Simulation summary

compound & symmetry & theory & result & experiment \\
\hline
NbSiC2 & P3m1 & DFT-r2SCAN & atomic volume 12.3 Å^3/atom & - \\
TiAl & No. 194 & DFT-PBEsol & intrinsic resistivity at 300 K 38.2 uOhm cm & TiAl (phase not stated): resistivity 48.5 μΩ cm (fused sample) \\